Calculations on holmium incorporated on the lanthanum sublattice (HoLa) in LaGaOS2 in Pbcm, #57 (in the growth that favours it most) with r2SCAN with HSE06 band edges yield a formation energy E_f of the defect with charge 0 for a Fermi level at the top of the valence band of 1.11 eV.
Calculations on a selenium vacancy (VSe) in Zn3Se2S in Cc, #9 (site 4a at 0.38 0.25 0.63, in the growth that favours it most) with r2SCAN with HSE06 band edges (remark: further charges may be stable) yield a formation energy E_f of the defect with charge +2 for a Fermi level at the top of the valence band of -0.60 eV, a formation energy E_f of the defect with charge +1 for a Fermi level at the top of the valence band of 1.25 eV and a formation energy E_f of the defect with charge 0 for a Fermi level at the top of the valence band of 2.23 eV.
Calculations on sodium incorporated on the barium sublattice (NaBa) in NaCl-type BaS (in the growth that favours it most) with r2SCAN+rVV10 with HSE06 band edges yield a formation energy E_f of the defect with charge +1 for a Fermi level at the top of the valence band of 0.94 eV, a formation energy E_f of the defect with charge 0 for a Fermi level at the top of the valence band of 1.25 eV and a formation energy E_f of the defect with charge -1 for a Fermi level at the top of the valence band of 1.81 eV.
Calculations on a germanium vacancy (VGe) in Cd2SnGeP4 in I-4, #82 (in the growth that favours it most) with r2SCAN with HSE06 band edges yield a formation energy E_f of the defect with charge +2 for a Fermi level at the top of the valence band of 1.02 eV, a formation energy E_f of the defect with charge +1 for a Fermi level at the top of the valence band of 1.48 eV, a formation energy E_f of the defect with charge 0 for a Fermi level at the top of the valence band of 1.54 eV, a formation energy E_f of the defect with charge -1 for a Fermi level at the top of the valence band of 3.06 eV and a formation energy E_f of the defect with charge -2 for a Fermi level at the top of the valence band of 4.54 eV.
Calculations on interstitial strontium (Sr_i) in barium strontium oxide (BaSrO2) in R-3m, #166 (in the growth that favours it most) with r2SCAN with HSE06 band edges (remark: further charges may be stable) yield a formation energy E_f of the defect with charge 0 for a Fermi level at the top of the valence band of 5.57 eV.
With r2SCAN+rVV10 with HSE06 band edges, we obtain for fluorine incorporated on the selenium sublattice (FSe) in gallium selenide (GaSe2) in P1, #1 (site 1a at 0.4 0.49 0.43, in the growth that favours it most) a formation energy E_f of the defect with charge -1 for a Fermi level at the top of the valence band of 1.13 eV.
With r2SCAN with HSE06 band edges, we obtain for nitrogen incorporated on the oxygen sublattice (NO) in LiGaSi2O6 clinopyroxene in C2/c, #15 (site 8f at 0.11 0.42 0.14, in the growth that favours it most) (remark: The perfect crystal gains by a distortion that a defect or a carrier set off in another calculation, so it is probably unstable at 0 K, and these numbers are for the undistorted form) a formation energy E_f of the defect with charge +1 for a Fermi level at the top of the valence band of 1.49 eV, a formation energy E_f of the defect with charge 0 for a Fermi level at the top of the valence band of 2.55 eV and a formation energy E_f of the defect with charge -1 for a Fermi level at the top of the valence band of 5.25 eV.
Calculations on chlorine incorporated on the oxygen sublattice (ClO) in Ga3O3(PO4) in R3m, #160 (site 9b at 0.21 0.79 0.77, in the growth that favours it most) with r2SCAN with HSE06 band edges yield a formation energy E_f of the defect with charge +1 for a Fermi level at the top of the valence band of -1.98 eV, a formation energy E_f of the defect with charge 0 for a Fermi level at the top of the valence band of 3.39 eV and a formation energy E_f of the defect with charge -1 for a Fermi level at the top of the valence band of 8.91 eV.
With r2SCAN with HSE06 band edges, we obtain for interstitial germanium (Ge_i) in Ga2GeO5 in Cmcm, #63 (in the growth that favours it most) (remark: further charges may be stable) a formation energy E_f of the defect with charge +3 for a Fermi level at the top of the valence band of -5.54 eV, a formation energy E_f of the defect with charge +2 for a Fermi level at the top of the valence band of -3.35 eV, a formation energy E_f of the defect with charge +1 for a Fermi level at the top of the valence band of 1.13 eV and a formation energy E_f of the defect with charge 0 for a Fermi level at the top of the valence band of 5.66 eV.
Calculations on N on Te's site in Be5Te3Se2 in I-4m2 (site 2c at 0 0.5 0.25, in the growth that favours it most) with r2SCAN with HSE06 band edges yield a formation energy E_f of the defect with charge 0 for a Fermi level at the top of the valence band of 2.56 eV and a formation energy E_f of the defect with charge -1 for a Fermi level at the top of the valence band of 2.67 eV.
Calculations on In on Ag's site in AgIn2AsS2 in I-4m2 (in the growth that favours it most) with r2SCAN+rVV10 with HSE06 band edges (remark: further charges may be stable) yield a formation energy E_f of the defect with charge +2 for a Fermi level at the top of the valence band of -1.02 eV, a formation energy E_f of the defect with charge +1 for a Fermi level at the top of the valence band of -0.26 eV and a formation energy E_f of the defect with charge 0 for a Fermi level at the top of the valence band of 0.53 eV.
Calculations on a samarium-on-rubidium antisite (SmRb) in rubidium samarium molybdenum oxide (RbSmMo2O8) in Pbcn, #60 (in the growth that favours it most) with r2SCAN with HSE06 band edges (remark: further charges may be stable) yield a formation energy E_f of the defect with charge +2 for a Fermi level at the top of the valence band of -5.90 eV, a formation energy E_f of the defect with charge +1 for a Fermi level at the top of the valence band of -1.67 eV, a formation energy E_f of the defect with charge 0 for a Fermi level at the top of the valence band of 2.80 eV, a formation energy E_f of the defect with charge -1 for a Fermi level at the top of the valence band of 7.20 eV and a formation energy E_f of the defect with charge -2 for a Fermi level at the top of the valence band of 11.73 eV.